compound; symmetry; method; intrinsic resistivity at 300 K [uOhm cm]; experiment
TiNbAlC; P-6m2; PBEsol; 22.4; TiNbAlC (P63/mmc): resistivity = 78 μΩ cm (300 K)
V2WRh; P4/mmm; PBEsol; 56.6; -